Simulation summary

- BaCuSeF [P4/nmm]: DFT (r2SCAN) unit-cell volume 163.5 Å³, number of atoms in the cell 8